At the r²SCAN+rVV10 level, La3YO6 (space group Cm) shows a unit cell volume (20 atoms) of 310.7 Å³.
According to PBEsol, CoPd₂PtNi₈B₄ (space group Cm) has a unit cell volume (32 atoms) of 317.9 Å³ and a volume per atom of 9.934 Å³.